Computed values

A vacancy on the Ga sublattice in CuGaOS (No. 14) was studied in r²SCAN with HSE06 band edges (remark: further charges may be stable), where its unpaired electron count at charge -2 equals 1 and its unpaired electron count at charge -3 equals 0.00.
Within r²SCAN+U, AcCrO6U (No. 163) is found to have a Cr-site Vzz of -0.42 ×10²¹ V/m², an EFG asymmetry parameter η at the Cr site of 0.00, a magnitude of the Cr quadrupole coupling constant of 1.54 MHz, a highest pure quadrupole resonance frequency of chromium of 0.768 MHz, an Ac-site Vzz of -20.8 ×10²¹ V/m² and an EFG asymmetry parameter η at the Ac site of 0.00.
Within r²SCAN, Tl2Ti(IO3)6 (R-3) is found to have an ωLO,max of 822 cm-1.
Within r²SCAN+rVV10, HMnN (No. 129) is found to have a total magnetic moment per atom of 0.00 μB/atom.
Within HSE06 + spin-orbit coupling, free carriers (electrons) in S2Sb (No. 12) is found to have a peak relaxation-time-normalized power factor at 300 K of 11 ×10¹⁰ W/(m K² s), a peak relaxation-time-normalized power factor at 600 K of 21 ×10¹⁰ W/(m K² s) and a peak relaxation-time-normalized power factor at 900 K of 30 ×10¹⁰ W/(m K² s).
Within r²SCAN+U+rVV10, titanium dibromide (No. 164) is found to have a maximum sphere-projected spin moment of 1.61 Bohr magnetons.
bismuth arsenide (No. 160) was studied in HSE, where its theoretical E_gap equals 0.00 eV.
AlC2InMn4 (No. 187) was studied in r²SCAN (remark: metallic, and in good metals electrons carry most of the heat), where its bulk/shear modulus ratio equals 1.71, its longitudinal wave velocity equals 6.24 km/s, its transverse speed of sound equals 3.58 km/s, its mean sound speed equals 3.97 km/s, its characteristic Debye temperature Θ equals 515 K and its κ_min equals 1.4 W/mK.
Within r²SCAN, chalcopyrite AsGa2P (calculated at 300 K) is found to have a frequency at 50% cumulative lattice thermal conductivity of 54 cm-1 and a frequency at 90% cumulative lattice thermal conductivity of 118 cm-1.
Within r²SCAN+rVV10, Ag3K3P2 (No. 166) is found to have a CBM effective mass of 0.32 mₑ.
Al2InN3 (No. 44) (biaxially strained by +3.6% in the (001) plane) was studied in HSE, where its theoretical E_gap equals 2.95 eV.
IrPtSr (No. 74) was studied in r²SCAN, where its molecular-field ordering temperature equals 43 K, its Curie–Weiss temperature equals 43 K and its bandwidth of the spin-wave dispersion equals 273 meV.
Within r²SCAN, Ca3Pd4Si2 (No. 12) is found to have an interband contribution to ε2 at 3 eV of 7.3 and an interband contribution to ε2 at 5 eV of 5.3.
SiO2 (C2/m) was studied in r²SCAN, where its effective mass of electrons at an angle of 3° to the normal of the ab plane equals 0.62 mₑ and its effective electron mass m*e (⊥ to that direction) equals 0.67 mₑ.
Within GGA-PBEsol, CaGe2N2Sr (No. 11) is found to have an electronic density of states near the Fermi level (within about 0.4 eV) of 0.186 states/eV per atom.
Within r²SCAN, CMo2Zn2 (No. 194) is found to have an E_f of 0.08 eV per atom.